Calculated properties

Task: estimate the r²SCAN+rVV10 result for PrRuRh$_2$B$_2$ (#180).
Answer: cell volume (Z = 3) 240.3 Å³

Q: What does DFT (PBEsol) give for ordered CdS$_{0.5}$Se$_{0.5}$ (#156)?
A: The volume of the unit cell (8 atoms) is 210.1 Å³.

Task: estimate the r2SCAN meta-GGA result for RaTm$_2$O$_4$ (#63).
Answer: cell volume V (Z = 4) 437.9 Å³

Q: What does r2SCAN meta-GGA give for TlBa3F9 (R-3m)?
A: The unit-cell volume (hexagonal axes) is 4128 Å³ and the number of formula units Z is 18.